Calculated properties

Crystal; Space group; Method; Result
trigonal ZnBe3Te4; No. 156; r2SCAN+rVV10; "volume of the unit cell (24 atoms) 572.2 Å³; volume per atom 23.84 Å³"
Ba4TiBi4; P42/nmc; r2SCAN+rVV10; "volume of the unit cell 753.8 Å³; number of atoms in the cell 18; volume per atom 41.88 Å³"
CoB; I41/amd; r²SCAN; volume of the unit cell (Z = 8) 122.7 Å³
defect chalcopyrite HgIn2Te4; -; optB88-vdW; volume of the unit cell (Z = 2) 507.1 Å³
orthorhombic Na2SiP2; No. 72; PBEsol; "volume of the unit cell 432.3 Å³; number of atoms in the cell 20"
monoclinic InAl3Sb2As2; No. 8; PBEsol; "volume of the unit cell 434.1 Å³; number of formula units Z 2"
MnZnCl2Br2; C2/m; rVV10; "volume of the unit cell (12 atoms) 294.6 Å³; volume per atom 24.55 Å³"
monoclinic Cs2Tl3F5; No. 12; r²SCAN; volume of the unit cell (Z = 2) 479.0 Å³
tetragonal HfCo4Zn2Ge; No. 123; MACE-MPA-0 (machine-learned potential); volume of the unit cell (8 atoms) 101.8 Å³
monoclinic Na3SnSb3; No. 8; r2SCAN+rVV10; "volume of the unit cell 429.5 Å³; number of formula units Z 2"
orthorhombic Rb3Co2O5; No. 40; r2SCAN+U; volume of the unit cell (Z = 4) 794.8 Å³
Cd7Sn2; P-31m; MACE-MPA-0 (machine-learned potential); "volume of the unit cell 220.1 Å³; number of atoms in the cell 9; volume per atom 24.46 Å³"
rhombohedral BeZnSeTe; No. 160; PBE0; "volume of the unit cell (hexagonal axes) 271.2 Å³; number of formula units Z 3"
tetragonal Ag2Fe2Rh8AlGa3; No. 139; PBEsol; "volume of the unit cell 439.0 Å³; number of formula units Z 2"
rhombohedral SmSeF; No. 166; SevenNet-0 (machine-learned potential); volume of the unit cell (hexagonal axes, 18 atoms) 415.1 Å³
tetragonal SrZnNF; No. 129; PET-MAD-S 1.6 (machine-learned potential); volume of the unit cell (Z = 2) 114.0 Å³
tetragonal NiAuSn4; No. 123; PBEsol; "volume of the unit cell (Z = 1) 134.1 Å³; volume per atom 22.34 Å³"
monoclinic HgAlS2; No. 12; r2SCAN+D4; "volume of the unit cell (16 atoms) 377.9 Å³; volume per atom 23.62 Å³"
Ca3AuAl3Ge2; P-62m; r2SCAN+SOC; "volume of the unit cell 185.3 Å³; number of formula units Z 1; volume per atom 20.59 Å³"
cubic MgAl2Te4; No. 227; r2SCAN+rVV10; "volume of the unit cell 1607 Å³; number of atoms in the cell 56; volume per atom 28.70 Å³"
tetragonal Fe2Co5Ni; No. 139; PET-OMat-S (machine-learned potential); volume of the unit cell (Z = 2) 176.5 Å³
Ra(OH)At·4H2O; P-1; r2SCAN+rVV10; volume of the unit cell (32 atoms) 408.6 Å³
rhombohedral LaSb5O12; No. 166; CHGNet 0.3.0+D3(BJ) (machine-learned potential); volume of the unit cell (hexagonal axes, Z = 3) 756.5 Å³
monoclinic Cd3ZnS4; No. 6; PBEsol; "volume of the unit cell 372.8 Å³; number of formula units Z 2"